## Al10Fe2La (#63)
r²SCAN results
atomic volume: 15.9 Å³/atom

## K2TeSe3 (Cc)
PBEsol results
atomic volume: 33.3 Å³/atom

## RbAuSe2 (Cmcm)
r²SCAN+rVV10 results
atomic volume: 37.2 Å³/atom

## Mg6Ga5 (C2/m)
r²SCAN results
atomic volume: 20.1 Å³/atom

## Al3MnTi4 (#123), without spin polarization
r²SCAN results
atomic volume: 15.2 Å³/atom

## LaAg2Al2 (I4/mmm), at 6 GPa
OFR2 results
atomic volume: 19.7 Å³/atom

## AuRhGeS4 (Imma)
PBEsol results
atomic volume: 18.3 Å³/atom

## SnPt5P (#123)
r²SCAN results
atomic volume: 15.9 Å³/atom